| Crystal | Space group | Theory | Result |
|---|---|---|---|
| trigonal InGa2As2Sb | No. 156 | PBE+D3(BJ) | unit cell volume (6 atoms) 164.2 Å³ |
| monoclinic Ga3AlN4 (gallium aluminum nitride) | No. 6 | GGA-PBEsol | volume of the conventional unit cell 89.09 Å³; number of atoms in the cell 8 |